Computed values

When monoclinic Fe$_{3}$WB$_{4}$ (No. 7) is calculated with r2SCAN, the volume of the unit cell (16 atoms) is 141.6 Å³.